Computed values

trigonal PuNpKCl<sub>6</sub> (#163); r2SCAN+rVV10 shifted to the HSE06 gap; n(E ⊥ c) at 589 nm: 1.72; refractive index n in the crystallographic c direction at λ = 589 nm: 1.79
Dion–Jacobson Nb<sub>3</sub>Ba<sub>2</sub>CsO<sub>10</sub>; r2SCAN shifted to the HSE06 gap; n(E ⊥ c) at 589 nm: 2.13; refractive index n in the crystallographic c direction at λ = 589 nm: 2.15
monoclinic TlSb<sub>5</sub>S<sub>8</sub> (#7); r2SCAN+rVV10 shifted to the HSE06 gap; refractive index n for 589 nm light polarised at 18° to the c axis: 3.30; refractive index n along [010] at λ = 589 nm: 3.85; refractive index for 589 nm light polarised at an angle of 59° to the a-axis: 3.99
K4P2S6 (P21/c); r2SCAN+rVV10 shifted to the HSE06 gap; refractive index for 589 nm light polarised at an angle of 8° to the a-axis: 1.99; n (λ = 589 nm, E nearly ⊥ ab): 2.05; refractive index n along [010] at λ = 589 nm: 2.06
RbKAu4P2 (I-4m2); r2SCAN+rVV10 shifted to the HSE06 gap; n(E ⊥ c) at 589 nm: 3.17; refractive index n in the crystallographic c direction at λ = 589 nm: 5.09
tetragonal Mg<sub>3</sub>AsN (#127); r2SCAN shifted to the HSE06 gap; n(E ⊥ c) at 589 nm: 3.25; refractive index n in the crystallographic c direction at λ = 589 nm: 3.26
monoclinic Ga<sub>2</sub>MgBiO<sub>6</sub> (#15); r2SCAN shifted to the HSE06 gap; refractive index for 589 nm light polarised at an angle of 28° to the a-axis: 1.96; refractive index n for 589 nm light polarised at 19° to the c axis: 2.46; refractive index n along [010] at λ = 589 nm: 2.49
orthorhombic ordered Cs<sub>0.5</sub>Rb<sub>0.5</sub>Au (#38); r2SCAN shifted to the HSE06 gap; n<sub>a</sub>(589 nm): 3.28; refractive index n along [010] at λ = 589 nm: 2.67; refractive index n in the crystallographic c direction at λ = 589 nm: 2.53